Crystal, Space group, Theory, Remark, HSE06 Boltzmann-transport lattice thermal conductivity anisotropy (highest/lowest direction) at 300 K, "κ_L along the lowest-κ_L direction (HSE06, 300 K) [W/mK]", Direction-averaged lattice thermal conductivity κ_lat at 300 K from the HSE06 phonon BTE [W/mK]
VO, Pmmn, Boltzmann equation in the hybrid HSE06, without scattering by spins, 1.37, 49.4, 58.33